DFT results

DFT-r2SCAN gives Ga6PAs5 (C222, orthorhombic) (cell parameters taken from Al6PAs5) an average nearest-neighbor distance of 2.426 Å and a mean distance between the gallium site and the 4 closest atoms of 2.444 Å.
r2SCAN+D3(BJ) gives Ti2SSeTe2 (P3m1) (on the lattice of Hf2SSeTe2) an average nearest-neighbor distance of 2.641 Å and a mean distance between the Ti site and its first-shell neighbors of 2.650 Å.
DFT-r2SCAN predicts that Rh5Ag3 (Pmm2, orthorhombic) (cell parameters taken from Co5Ag3) has an average nearest-neighbor distance of 2.580 Å and a mean distance between the rhodium site and the 12 closest atoms of 2.675 Å.
DFT-r2SCAN gives a (100) slab of Rb2TiF5 (Immm, orthorhombic) (film 10.0 angstroms in thickness) an average nearest-neighbor distance of 2.141 Å, a geometric slab thickness excluding atomic radii of 8.779 Å and a shortest interatomic distance d_min of 1.881 Å.
DFT-r2SCAN predicts that the (110) surface of Nb3MoRu2 (P4/mmm) (6.7 Å film) has an average nearest-neighbor distance of 2.677 Å, a geometric slab thickness excluding atomic radii of 4.565 Å and a shortest interatomic distance d_min of 2.573 Å.
DFT-r2SCAN predicts that Hf3Si2 (P4/mbm, tetragonal) (-3% equibiaxial strain in (110), other strain components zero) has an average nearest-neighbor distance of 2.566 Å, a shortest Hf nearest-neighbour distance of 2.635 Å and a d_max from Hf to its first coordination shell of 2.757 Å.
r2SCAN+rVV10 gives GaB2N2Sb (Fmm2, orthorhombic) (cell parameters taken from GaB2N2As) an average nearest-neighbor distance of 1.615 Å and a mean distance between the antimony site and the 3 closest atoms of 2.200 Å.
DFT-r2SCAN gives a (10-10) slab of Nb2RuCo3 (P63/mmc, hexagonal) (film 12.4 angstroms in thickness) an average nearest-neighbor distance of 2.474 Å, a geometric slab thickness excluding atomic radii of 10.99 Å and a shortest interatomic distance d_min of 2.180 Å.